DFT results

MoO2-type TcO2, evaluated at temperature T = 600 K | r2SCAN | cubic forces at classical thermal displacements percent of harmonic 19 | four phonon percent of heat carrying phonons scattering 5 | tunnelling percent of conductivity 4